At the r²SCAN with HSE06's shift level, amorphous Si57Al43 oxynitride with 10% N (remark: a learned potential made the glass) shows a calculated band gap energy by the Tauc method of 6.093 eV and a n at 633 nm of 1.615.

At the r²SCAN with HSE06's shift level, melt-quenched amorphous 14.3Nb2O5-26.3ZrO2-59.4TeO2 (mol%) (remark: a learned potential made the glass) shows a calculated band gap energy by the Tauc method of 3.786 eV and a n at 633 nm of 2.158.

At the r²SCAN with HSE06's shift level, melt-quenched amorphous 75.1SiO2-15.6P2O5-9.2MgO (mol%) (remark: a learned potential made the glass) shows a calculated band gap energy by the Tauc method of 7.523 eV and a n at 633 nm of 1.466.

According to r²SCAN with HSE06's shift, melt-quenched amorphous As27Te73 (remark: a learned potential made the glass; this method failed a lab check: Tauc gap, between like materials) has a calculated band gap energy by the Tauc method of 0.707 eV.